Mg4O5V (I4/m, tetragonal) was studied in Boltzmann equation in the hybrid HSE06, where its coherence fraction κ_C/κ_L at room temperature (HSE06, BTE) equals 1.75 % and its mean relative phonon linewidth at room temperature (BTE, HSE06) equals 0.73 %.
calciotantite (CaO11Ta4) was studied in Boltzmann equation in the hybrid HSE06, where its coherence fraction κ_C/κ_L at room temperature (HSE06, BTE) equals 30.29 %, its lattice thermal conductivity anisotropy ratio κ_max/κ_min at room temperature (BTE, HSE06) equals 1.64, its HSE06 lattice thermal conductivity along the least conductive direction at room temperature equals 1.82 W/(m K), its mean relative phonon linewidth at room temperature (BTE, HSE06) equals 4.24 % and its average lattice thermal conductivity at room temperature from the Boltzmann transport equation (HSE06) equals 2.21 W/(m K).